Within TASK, BeCN2 (I-4m2, No. 119) (biaxially strained by +3% in the (001) plane) is found to have a calculated lowest direct band-gap energy E_dir of 5.638 eV.